DFT results

1. V5Mo4Rh (P4/mmm): r2SCAN+rVV10 volume of the unit cell 140.7 Å³, number of formula units Z 1, volume per atom 14.07 Å³
2. PdIn2SnBi (P3m1): PET-OMat-S (machine-learned potential) volume of the unit cell 135.3 Å³, number of atoms in the cell 5, volume per atom 27.06 Å³
3. C3 Cd1 N6 Zn2 (C2/m, no. 12): r2SCAN volume of the unit cell (Z = 2) 273.8 Å³
4. H8 K3 Re1 (I-42m, no. 121): r2SCAN volume of the unit cell (Z = 2) 313.7 Å³, volume per atom 13.07 Å³
5. Ba1 Ga1 Pt1 Zn2 (I4mm, no. 107): r2SCAN volume of the unit cell (Z = 2) 213.9 Å³, volume per atom 21.39 Å³
6. Cd1 Na2 O6 Si2 (Pmn21, no. 31): r2SCAN volume of the unit cell (66 atoms) 814.4 Å³
7. Ni1 S2 Se1 Si1 (C2/m, no. 12): rev-vdW-DF2 volume of the unit cell (20 atoms) 412.0 Å³
8. RbNbTe3 (Pnna): r2SCAN+rVV10 volume of the unit cell (20 atoms) 677.8 Å³
9. Rh1 Zn13 (C2/m, no. 12): HSEsol volume of the unit cell 398.7 Å³, number of atoms in the cell 28
10. MgCdZn2O4 (Pmn21): HSE06 volume of the unit cell 205.8 Å³, number of formula units Z 2, volume per atom 12.86 Å³
11. Co1 Nb3 Ru5 Ta1 (Cm, no. 8): PET-OMat-S (machine-learned potential) volume of the unit cell (20 atoms) 307.0 Å³, volume per atom 15.35 Å³
12. Pb3Hg3S2Se4 (P4mm): PBE volume of the unit cell (Z = 1) 318.4 Å³, volume per atom 26.53 Å³
13. Lu3InS6 (R3): r2SCAN volume of the unit cell (hexagonal axes, 30 atoms) 701.4 Å³
14. Ba2 Cd1 (I4/mmm, no. 139): r2SCAN+rVV10 volume of the unit cell (Z = 2) 275.6 Å³
15. Ge4 Mo1 V1 (C2/m, no. 12): PET-OMAD-S (machine-learned potential) volume of the unit cell 174.4 Å³, number of formula units Z 2, volume per atom 14.53 Å³
16. SnGeSeTe (Cm): r2SCAN volume of the unit cell (8 atoms) 226.2 Å³